Simulation summary

cubic HfV2O7 (Pa-3) | derived from HSE06, and from the study of self-trapping (r2SCAN, with the carrier's self-interaction removed), with any spin-orbit correction | calculated bandgap with any SOC correction, minus the depth of the hole polaron level 2.80 eV
rhombohedral BaLa2O4 (R3m) | derived from HSE06, and from the study of self-trapping (r2SCAN, with the carrier's self-interaction removed), with any spin-orbit correction | calculated bandgap with any SOC correction, minus the depth of the hole polaron level 2.75 eV